DFT results

Task: estimate the r2SCAN result for NdTb2O5 (No. 166) (remark: 4f moments left out).
Answer: net magnetic moment 1.00 μB/formula unit

Q: What does PBEsol give for TaCo3S4 (No. 215) (remark: not the ground state; doubtful: the run may have ended in a false, metastable or unconverged electronic or spin state)?
A: The net magnetic moment is 5.56 μB/formula unit.

Q: What does r2SCANh give for SmCrO3 (No. 62) (remark: in its own antiferromagnetic order; 4f moments left out)?
A: The net magnetic moment is 0.00 μB/formula unit.

Task: estimate the r2SCAN+rVV10 result for YbZn2Sb2 (No. 164).
Answer: net magnetic moment 0.00 μB/formula unit

Task: estimate the r2SCAN+rVV10 result for K2Cu3S3 (No. 193).
Answer: net magnetic moment 0.00 μB/formula unit

Task: estimate the PBEsol result for MnFe3Co3 (No. 42) (remark: another spin order may be lower).
Answer: net magnetic moment 13.77 μB/formula unit

Task: estimate the r2SCAN+rVV10 result for CsCo2Se3 (No. 63).
Answer: net magnetic moment 0.00 μB/formula unit

Task: estimate the rVV10 result for Nb2MoVS8 (No. 25) (remark: another spin order may be lower).
Answer: net magnetic moment 1.84 μB/formula unit